Computed values

According to PBEsol, NaNiTiS₄ in Cm, #8 (at 2.5 GPa) has a volume per atom of 17.7 Å³ per atom.